Calculated properties

Within r2SCAN+rVV10 with HSE06 band edges, a germanium vacancy defect in monoclinic GeP (site 4i at 0.25 0 0.71, in the growth that favours it most) (remark: further charges may be stable) is found to have an E$_{form}$ (E$_F$ at midgap) of 1.05 eV.